First-principles data

r2SCAN+rVV10 run on C8H6Cl2O2 in P-1 finished: energy separation ΔE to the next valence band = 0.01 eV
DFT (r2SCAN) run on Sr2CuZn5 in Cmcm, No. 63 finished: orbital-resolved DOS at E_F for Sr 4d (eV⁻¹ per Sr atom) = 0.80, orbital-resolved DOS at E_F for Cu 3d (eV⁻¹ per Cu atom) = 0.061, orbital-resolved DOS at E_F for Zn 3d (eV⁻¹ per Zn atom) = 0.006